Simulation summary

La2InGe [#225] | DFT (PBEsol) | cell volume V (16 atoms) 438.3 Å³ | volume per atom 27.39 Å³
InAl3As2SbP [#6] | DFT (PBEsol) | unit cell volume (8 atoms) 199.4 Å³
In2SeS [#160] | r2SCAN+rVV10 | unit cell volume (hexagonal axes) 335.0 Å³ | number of formula units Z 3
Ag2CuZn [#99] | DFT-LDA | cell volume (Z = 1) 55.45 Å³
fct PtFe | SevenNet-l3i5 (machine-learned potential) (remark: not the ground state) | unit cell volume (2 atoms) 28.14 Å³ | volume per atom 14.07 Å³
CdZn4Se4S [#82] | r2SCAN meta-GGA | unit-cell volume 462.4 Å³ | number of formula units Z 2
D1a MoNi4 | HISS+SOC | cell volume (Z = 2) 110.8 Å³
NbV2Mn6 [Fmmm] | r2SCAN meta-GGA | unit cell volume (Z = 4) 524.5 Å³ | volume per atom 14.57 Å³
Ni2GaSi [#123] | PET-OMat-S (machine-learned potential) | cell volume (Z = 1) 47.19 Å³
Cu2AlGaTe4 [C2] | r2SCAN meta-GGA | volume of the unit cell 438.0 Å³ | number of formula units Z 2
BaSrGe3 [#63] | DFT (PBEsol) | unit-cell volume (20 atoms) 549.6 Å³
LaSbTe [P4/nmm] | r2SCAN+rVV10 | unit cell volume (6 atoms) 186.3 Å³ | volume per atom 31.05 Å³
NaLiBe2N2 [P-1] | r2SCAN+rVV10 | cell volume V 115.1 Å³ | number of atoms in the cell 12
orthorhombic GeSe | optB86b-vdW | volume of the unit cell 185.9 Å³ | number of atoms in the cell 8
ZrSnTe4 [#156] | HSE06+D3(BJ) | unit-cell volume (Z = 1) 176.0 Å³
In2GaPBi2 [#119] | DFT (PBEsol) | unit cell volume 376.1 Å³ | number of formula units Z 2 | volume per atom 31.34 Å³
half-Heusler TaRuSb | r2SCAN+rVV10 | cell volume V 231.1 Å³ | number of formula units Z 4
HfTiMo2N4 [#25] | SevenNet-0 (machine-learned potential) | unit cell volume 84.01 Å³ | number of atoms in the cell 8
AuInO2 [#166] | SevenNet-l3i5 (machine-learned potential) | volume of the conventional unit cell (hexagonal axes) 185.1 Å³ | number of atoms in the cell 12
Hf3Co2Zn3 [Cmcm] | r2SCAN meta-GGA | cell volume 513.9 Å³ | number of atoms in the cell 32 | volume per atom 16.06 Å³
CsCrOsO6 [#149] | r2SCAN meta-GGA | volume of the conventional unit cell (Z = 1) 150.9 Å³
Sc3HfSn2N2 [P3m1] | MS2 | conventional cell volume 133.6 Å³ | number of atoms in the cell 8
K2NaVI6 [R-3] | r2SCAN+U+rVV10 | cell volume V (hexagonal axes, Z = 3) 1137 Å³ | volume per atom 37.91 Å³
LiSr4Ta3O12 [#229] | MACE-MPA-0 (machine-learned potential) | cell volume 536.8 Å³ | number of formula units Z 2 | volume per atom 13.42 Å³